Simulation summary

r2SCAN gives the lead zirconium ruthenium oxide Pb2ZrRuO6 [R3m] (remark: another spin order may be lower) a net moment of 2.0 μB/formula unit. r2SCAN+rVV10 predicts that antiperovskite Ca3BiN [Pm-3m] has a total spin moment of 0.00 μB per formula unit. HSE06 predicts that LiAgGeF6 [P-31c] has a net moment per formula unit of 0.00 μB. PBE gives the nickel beryllium boride NiBeB2 [Amm2] a magnetic moment of 0.00 μB per formula unit. MS1 gives Fe6Ni3Si2Ge [Imm2] (remark: another spin order may be lower) a magnetic moment of 15.65 μB per formula unit. r2SCAN+rVV10 predicts that manganese thiophosphate [C2/m] has a magnetic moment of 0.00 μB/formula unit. r2SCAN gives the barium magnesium rhodium oxide Ba2MgRhO6 [Fm-3m] (remark: not the ground state) a total moment μ_tot of 3.0 μB per formula unit. r2SCAN gives the tantalum niobium oxide Ta2NbO3 [P4/mmm] a total moment μ_tot of 0.00 μB per formula unit. r2SCAN predicts that Os2MnSn intermetallic [Fm-3m] has a magnetic moment of 0.00 μB/formula unit. PBEsol predicts that MnPt2Co intermetallic [I4/mmm] (remark: not the ground state) has a net moment per formula unit of 5.29 μB. r2SCAN+rVV10 gives Be2TeSe [Pna2_1] a total moment μ_tot of 0.00 μB per formula unit. r2SCAN gives Cr2MoN3 [Immm] (remark: doubtful; another spin order may be lower) a magnetic moment per formula unit of 4.33 μB. r2SCAN+rVV10 gives the mercury cadmium gold telluride Hg7Cd24AuTe32 [P-42m] a total magnetic moment of 0.00 μB per formula unit. r2SCAN+rVV10 gives green phase BaTm2CuO5 (remark: in its own antiferromagnetic order; 4f moments left out) a magnetic moment per formula unit of 0.00 μB. r2SCAN+rVV10 gives CrBr2Cl [P1] (remark: another spin order may be lower) a magnetic moment per formula unit of 3.0 μB. HSE06 gives HfRh2Co intermetallic [P4/mmm] a total spin moment per formula unit of 2.65 μB. PBEsol predicts that MnNiGe [P63/mmc] (remark: other calculations of this phase find no net moment) has a total magnetic moment of 2.63 μB per formula unit. PBEsol predicts that MnFe8Pd3 intermetallic [Pmmm] (remark: another spin order may be lower) has a total magnetic moment of 26.27 μB/formula unit. r2SCAN predicts that Ag2AsSe3 [P-1] has a total magnetic moment of 0.00 μB/formula unit. r2SCAN gives the lithium titanium sulfide Li7Ti2S6 [R-3] (remark: the magnetic order is undecided) a magnetic moment of 3.0 μB per formula unit. r2SCAN+rVV10 gives the gallium sulfide Ga3S4 [C2/m] a magnetic moment per formula unit of 0.00 μB. r2SCAN+rVV10 gives beta-zinc pyrovanadate a net moment per formula unit of 0.00 μB. r2SCAN+rVV10 predicts that the lithium strontium tin sulfide Li2SrSnS4 [I-42m] has a magnetic moment of 0.00 μB/formula unit. PBEsol gives O3-type sodium chromium oxide (remark: not the ground state) a magnetic moment per formula unit of 3.0 μB. r2SCAN+rVV10 gives the actinium uranium sulfide AcUS4 [C2/c] a net magnetic moment of 0.00 μB/formula unit. HSE06 gives AgMn(SeO4)2 [P-1] a net moment per formula unit of 0.00 μB. r2SCAN predicts that the indium molybdenum fluoride InMo3F12 [R-3] (remark: the magnetic order is undecided) has a total magnetic moment of 3.00 μB per formula unit. HSE06 gives the uranium palladium germanide UPd2Ge2 [I4/mmm] (remark: not the ground state) a total spin moment of 2.86 μB per formula unit. r2SCAN predicts that MnAsS [Pmn2_1] has a magnetic moment of 0.00 μB/formula unit. r2SCAN+rVV10 predicts that MgSnN2 [Pna21] has a total spin moment per formula unit of 0.00 μB. rVV10 gives Hf2TaMoS4Se4 [C2/m] (remark: not the ground state) a net magnetic moment of 2.17 μB per formula unit. r2SCAN+U predicts that the bismuth iron scandium oxide Bi2FeScO6 [P2_1] has a net magnetic moment of 0.00 μB per formula unit.